First-principles data

Task: estimate the r2SCAN result for hexagonal MoNb₂P₅Ta₂ in P6̄m2.
Answer: phonon-limited resistivity at 300 K 32 μΩ cm

Q: What does r2SCAN give for rhombohedral Nb₃W₄ in R3̄m (at the lattice parameters of Ta₄Nb₃)?
A: The phonon-limited resistivity at 300 K is 8 μΩ cm.

Task: estimate the PBEsol result for Zr3C2N in P-3m1.
Answer: phonon-limited resistivity at 300 K 12 μΩ cm

Q: What does PBEsol give for orthorhombic AlMoW₂ in Ama2?
A: The phonon-limited resistivity at 300 K is 24 μΩ cm.

Q: What does PBEsol give for Fe2NiPt3 in Cmmm?
A: The phonon-limited resistivity at 300 K is 5 μΩ cm.

Q: What does PBEsol + SOC give for CrB-type CoTh?
A: The phonon-limited resistivity at 300 K is 18 μΩ cm.

Q: What does r2SCAN give for hexagonal Al₃Ge₂La₃Rh in P6̄2m?
A: The phonon-limited resistivity at 300 K is 66 μΩ cm.

Q: What does r2SCAN give for trigonal CHf₆O₂ in P3̄1m?
A: The phonon-limited resistivity at 300 K is 124 μΩ cm.

Task: estimate the r2SCAN result for hexagonal Cd₃Sc in P6₃/mmc.
Answer: phonon-limited resistivity at 300 K 19 μΩ cm

Task: estimate the r2SCAN result for Sr3Pd4Ge4 in Immm.
Answer: phonon-limited resistivity at 300 K 42 μΩ cm

Q: What does PBEsol give for tetragonal RhRuZr₄ in P4/mmm?
A: The phonon-limited resistivity at 300 K is 26 μΩ cm.

Q: What does PBEsol give for tetragonal Mg₂Si₂Sr in I4/mmm (at the lattice parameters of BaMg₂Si₂)?
A: The phonon-limited resistivity at 300 K is 42 μΩ cm.

Task: estimate the PBEsol + SOC result for D03 Ta₃W.
Answer: phonon-limited resistivity at 300 K 10 μΩ cm

Task: estimate the PBEsol + SOC result for hexagonal AuInN₂Ti₄ in P6̄m2.
Answer: phonon-limited resistivity at 300 K 42 μΩ cm

Task: estimate the r2SCAN result for hexagonal In₂Mg in P6̄2m.
Answer: phonon-limited resistivity at 300 K 15 μΩ cm

Q: What does PBEsol + SOC give for Pt4Si in P4/nmm?
A: The phonon-limited resistivity at 300 K is 12 μΩ cm.

Task: estimate the r2SCAN result for orthorhombic In₈Mg₃Sr₃ in Immm.
Answer: phonon-limited resistivity at 300 K 34 μΩ cm

Q: What does r2SCAN give for hexagonal Au₂La in P6/mmm?
A: The phonon-limited resistivity at 300 K is 32 μΩ cm.

Task: estimate the PBEsol + SOC result for NaAu2 in Fd-3m.
Answer: phonon-limited resistivity at 300 K 9 μΩ cm